Computed values

Experimentally, GaAs (ZnS type, F-43m) has a cohesive energy of 146 kcal/mol (atomization enthalpy at 298 K, thermochemical cycle). Experimentally, GaAs (cubic, F-43m) has a density of 5.307 g/cm³ (single crystal). DFT-r2SCAN gives SC16 gallium monoarsenide a mass per unit volume of 5.70 g/cm³, an E_compound − E_competing phases of 164 meV per atom, a cohesive energy (E_coh) of 3.14 eV atom⁻¹ and an electronic density of states at the Fermi level N(EF) of 0.00 per eV per atom.